formula  space group  method  calculated band gap [eV]
Al3 P2 Sb1  No. 156  PBEsol  0.15